First-principles data

Ti<sub>2</sub>GeO<sub>6</sub> (C222, no. 21)
functional: GGA-PBEsol
cell volume V (Z = 2): 338.4 Å³